Computed values

HSE06 + spin-orbit coupling predicts that free holes in monoclinic BaMgSiS₄ (P2₁/m) has a Seebeck coefficient at 300 K (doping 1e+18 per cm³) of 605 μV/K, a Seebeck coefficient at 300 K (doping 1e+19 per cm³) of 408 μV/K, a Seebeck coefficient at 300 K (doping 1e+20 per cm³) of 219 μV/K and a Seebeck coefficient at 300 K (doping 1e+21 per cm³) of 61 μV/K.
r2SCAN + spin-orbit coupling gives n-type carriers in cubic Hg₃ZnS₄ (P4̄3m) (remark: The undoped crystal's own electrons and holes change the coefficient by 10 μV/K or more up to 10¹⁸ per cm³ at 600 K and up to 10¹⁸ at 900 K, and the second set's often at heavier doping and lower temperature too. Those values hang on the gap, and on giving electrons and holes the same relaxation time. r2SCAN usually makes a gap too narrow. HSE06 gives these bands a gap of 1.04 eV) a Seebeck coefficient at 300 K (doping 1e+18 per cm³) of -156 μV/K and a Seebeck coefficient at 300 K (doping 1e+19 per cm³) of -53 μV/K.
r2SCAN + spin-orbit coupling gives holes in LaRhO3 (Pnma) (remark: The undoped crystal's own electrons and holes change the coefficient by 10 μV/K or more up to 10¹⁸ per cm³ at 600 K and up to 10¹⁹ at 900 K, and the second set's often at heavier doping and lower temperature too. Those values, of which some even have their sign reversed, hang on the gap, and on giving electrons and holes the same relaxation time. r2SCAN usually makes a gap too narrow. HSE06 gives these bands a gap of 2.12 eV) a Seebeck coefficient at 300 K (doping 1e+18 per cm³) of 609 μV/K, a Seebeck coefficient at 300 K (doping 1e+19 per cm³) of 412 μV/K, a Seebeck coefficient at 300 K (doping 1e+20 per cm³) of 224 μV/K and a Seebeck coefficient at 300 K (doping 1e+21 per cm³) of 90 μV/K.
HSE06 + spin-orbit coupling gives n-type carriers in tetragonal ZnTiN₂ (I4̄2d) a Seebeck coefficient at 300 K (doping 1e+18 per cm³) of -443 μV/K, a Seebeck coefficient at 300 K (doping 1e+19 per cm³) of -250 μV/K, a Seebeck coefficient at 300 K (doping 1e+20 per cm³) of -89 μV/K and a Seebeck coefficient at 300 K (doping 1e+21 per cm³) of -21 μV/K.
HSE06 + spin-orbit coupling gives n-type carriers in trigonal GeAsTe₃ (P3̄1m) a Seebeck coefficient at 300 K (doping 1e+18 per cm³) of -224 μV/K, a Seebeck coefficient at 300 K (doping 1e+19 per cm³) of -115 μV/K and a Seebeck coefficient at 300 K (doping 1e+20 per cm³) of -60 μV/K.
r2SCAN + spin-orbit coupling predicts that n-type carriers in orthorhombic BaCuScTeSe₂ (Cmcm) (remark: The undoped crystal's own electrons and holes change the coefficient by 10 μV/K or more up to 10¹⁸ per cm³ at 600 K and up to 10¹⁹ at 900 K, and the second set's often at heavier doping and lower temperature too. Those values, of which some even have their sign reversed, hang on the gap, and on giving electrons and holes the same relaxation time. r2SCAN usually makes a gap too narrow. HSE06 gives these bands a gap of 0.93 eV) has a Seebeck coefficient at 300 K (doping 1e+18 per cm³) of -485 μV/K, a Seebeck coefficient at 300 K (doping 1e+19 per cm³) of -289 μV/K, a Seebeck coefficient at 300 K (doping 1e+20 per cm³) of -117 μV/K and a Seebeck coefficient at 300 K (doping 1e+21 per cm³) of -32 μV/K.
r2SCAN + spin-orbit coupling gives free holes in orthorhombic Sr₅CaAl₂O₈F₂ (Fmm2) a Seebeck coefficient at 300 K (doping 1e+18 per cm³) of 678 μV/K, a Seebeck coefficient at 300 K (doping 1e+19 per cm³) of 480 μV/K, a Seebeck coefficient at 300 K (doping 1e+20 per cm³) of 286 μV/K and a Seebeck coefficient at 300 K (doping 1e+21 per cm³) of 112 μV/K.
HSE06 + spin-orbit coupling predicts that electrons in Ag2TiF6 (P-31m) (remark: The electrons are so heavy that they may hop rather than move in bands, which the calculation assumes) has a Seebeck coefficient at 300 K (doping 1e+18 per cm³) of -782 μV/K, a Seebeck coefficient at 300 K (doping 1e+19 per cm³) of -584 μV/K, a Seebeck coefficient at 300 K (doping 1e+20 per cm³) of -390 μV/K and a Seebeck coefficient at 300 K (doping 1e+21 per cm³) of -215 μV/K.
HSE06 + spin-orbit coupling gives electrons in CsKNa2Li12Si4O16 (I4/m) a Seebeck coefficient at 300 K (doping 1e+18 per cm³) of -412 μV/K, a Seebeck coefficient at 300 K (doping 1e+19 per cm³) of -220 μV/K and a Seebeck coefficient at 300 K (doping 1e+20 per cm³) of -73 μV/K.
r2SCAN + spin-orbit coupling gives n-type carriers in monoclinic MgAsS₃ (C2/m) a Seebeck coefficient at 300 K (doping 1e+18 per cm³) of -573 μV/K, a Seebeck coefficient at 300 K (doping 1e+19 per cm³) of -375 μV/K, a Seebeck coefficient at 300 K (doping 1e+20 per cm³) of -184 μV/K and a Seebeck coefficient at 300 K (doping 1e+21 per cm³) of -52 μV/K.
r2SCAN + spin-orbit coupling gives free holes in orthorhombic Zr₃Ni₄Ge₄ (Immm) (remark: The undoped crystal's own electrons and holes change the coefficient by 10 μV/K or more up to 10²⁰ per cm³ at 300 K, up to 10²¹ at 600 K and up to 10²¹ at 900 K, and the second set's often at heavier doping and lower temperature too. Those values hang on the overlap, and on giving electrons and holes the same relaxation time. HSE06 gives these bands no gap) a Seebeck coefficient at 300 K (doping 1e+18 per cm³) of 11 μV/K, a Seebeck coefficient at 300 K (doping 1e+19 per cm³) of 11 μV/K, a Seebeck coefficient at 300 K (doping 1e+20 per cm³) of 13 μV/K and a Seebeck coefficient at 300 K (doping 1e+21 per cm³) of 20 μV/K.
HSE06 + spin-orbit coupling predicts that n-type carriers in orthorhombic KCN (Pmmn) has a Seebeck coefficient at 300 K (doping 1e+18 per cm³) of -545 μV/K, a Seebeck coefficient at 300 K (doping 1e+19 per cm³) of -349 μV/K, a Seebeck coefficient at 300 K (doping 1e+20 per cm³) of -167 μV/K and a Seebeck coefficient at 300 K (doping 1e+21 per cm³) of -74 μV/K.